Calculated properties

Task: estimate the PBE+D3(BJ) result for WTaS3Se in P3m1, #156.
Answer: unit cell volume (Z = 1) 112.0 Å³

Q: What does PW91 give for InGaAs2 in P3m1, #156?
A: The unit cell volume is 213.3 Å³, the number of formula units Z is 2 and the volume per atom is 26.66 Å³.

Q: What does DFT-r2SCAN give for NaAlS2 in R-3m?
A: The unit cell volume (hexagonal axes) is 214.7 Å³ and the number of atoms in the cell is 12.

Q: What does DFT-r2SCAN give for TaTiSi2C4 in P3m1, #156?
A: The unit cell volume is 96.22 Å³ and the number of formula units Z is 1.